DFT results

crystal, space group, functional, remark, result
hexagonal GaP, -, vdW-DF2, -, cell volume V (Z = 2) 90.96 Å³
Ru2Mo2VTi3N4, C2, DFT (PBEsol), doubtful: it relaxed to a cell whose proportions differ from the given one's by over 8%, cell volume V (Z = 2) 273.7 Å³
W2Sn2S3Se5, P3m1, r2SCAN+rVV10, -, cell volume V 268.8 Å³; number of formula units Z 1
C11H12ClN, P21, r2SCAN+rVV10, -, cell volume V (Z = 2) 472.0 Å³
Ge2SnSSe2, C2, PET-OMAD-S (machine-learned potential), -, cell volume V (12 atoms) 271.0 Å³
Sn2Si2Ge, R3m, hybrid DFT (HSE06), -, cell volume V (hexagonal axes) 786.6 Å³; number of formula units Z 6
Zn2Cu6Ca3, Im-3m, DFT (r2SCAN), -, cell volume V (Z = 4) 765.6 Å³; volume per atom 17.40 Å³
PdCd3, Fmmm, hybrid DFT (HSE06), -, cell volume V (Z = 4) 301.5 Å³; volume per atom 18.84 Å³
Fe6SbSi, P4/mmm, SOGGA11, -, cell volume V 102.4 Å³; number of atoms in the cell 8
SnSi5C6, P-4m2, DFT (r2SCAN), -, cell volume V (Z = 1) 134.0 Å³
TiMo4TaNb6, Immm, DFT (r2SCAN), -, cell volume V (Z = 2) 408.2 Å³
Rb2CuAuC4, Pmmm, DFT (r2SCAN), -, cell volume V (Z = 1) 206.3 Å³